DFT results

| Formula | Space group | System | Theory | Remark | Result |
|---|---|---|---|---|---|
| Sc₃Ir₂In | P4/mmm, No. 123 | - | DFT (r2SCAN) | - | energy above hull 0.0 meV/atom; cohesive energy 5.73 eV/atom; states at Fermi level 0.33 per eV per atom; unenhanced Sommerfeld coefficient 4.74 mJ/(mol K²); density 9.39 g/cm³; formation energy with spin-orbit coupling -0.929 eV/atom |
| RhGeO4 | Cmmm | -1% uniaxial strain along [010] | PBEsol+DMFT | - | electronic heat capacity coefficient γ 13.962 mJ/(mol K²) |
| CsVS₂ | C2/c, No. 15 | uniaxial strain ε = -1% along [010] | PBEsol+DMFT | - | electronic heat capacity coefficient γ 30.056 mJ/(mol K²) |
| TbNi₂Sb₂ | P4/nmm, No. 129 | - | DFT (r2SCAN) | 4f levels left out | energy above hull 89 meV/atom; states at Fermi level 0.39 per eV per atom; unenhanced Sommerfeld coefficient 4.60 mJ/(mol K²); density 9.01 g/cm³; formation energy with spin-orbit coupling -0.615 eV/atom |
| Mg2AgAlTe4 | I-42m | - | DFT (r2SCAN) | - | lowest optical phonon at the zone centre (negative if imaginary) 40.84 cm⁻¹; mean linear thermal expansion coefficient at 300 K 6.515 10⁻⁶/K; mean Grüneisen parameter at 300 K 0.676; heat capacity at constant pressure at 300 K 188.88 J/(mol K); entropy at 298.15 K 319.92 J/(mol K) |
| SrLa₂MnO₆ | P2₁/c, No. 14 | - | PET-OMat, harmonic, at constant volume, on a structure that the potential relaxed and DFT didn't | - | harmonic heat capacity at 298 K by a learned potential 208 J/(mol K) |
| SrRhPdAl₅ | Imm2, No. 44 | - | DFT (r2SCAN) | - | energy above hull 21 meV/atom; cohesive energy 4.35 eV/atom; states at Fermi level 0.40 per eV per atom; unenhanced Sommerfeld coefficient 7.60 mJ/(mol K²); density 4.77 g/cm³ |
| FeIr₈ | I4/mmm, No. 139 | (001) in-plane biaxial strain of +1% | PBEsol+DMFT | - | electronic heat capacity coefficient γ 29.538 mJ/(mol K²) |
| Sc₂ZrN₃ | P3̄m1, No. 164 | - | DFT (r2SCAN) | - | energy above hull 11 meV/atom; cohesive energy 6.82 eV/atom; states at Fermi level 0.16 per eV per atom; unenhanced Sommerfeld coefficient 2.34 mJ/(mol K²); density 5.33 g/cm³ |
| Sc13Zr3 | Amm2 | - | DFT (r2SCAN) | - | energy above hull 7 meV/atom; cohesive energy 4.34 eV/atom; states at Fermi level 0.84 per eV per atom; unenhanced Sommerfeld coefficient 31.5 mJ/(mol K²); density 3.62 g/cm³ |
| BaAg₂GaSn | P4/nmm, No. 129 | - | DFT (r2SCAN) | - | energy above hull 65 meV/atom; cohesive energy 3.12 eV/atom; states at Fermi level 0.54 per eV per atom; unenhanced Sommerfeld coefficient 6.35 mJ/(mol K²); density 7.17 g/cm³; formation energy with spin-orbit coupling -0.349 eV/atom |
| Fr3V2Br9 | P63/mmc | - | r2SCAN+U+rVV10 | - | vibrational entropy (50 K) 154 J/(mol K); vibrational entropy (100 K) 321 J/(mol K); vibrational entropy (200 K) 533 J/(mol K); vibrational entropy (298 K) 668 J/(mol K); vibrational entropy (600 K) 907 J/(mol K); vibrational entropy (1000 K) 1085 J/(mol K) |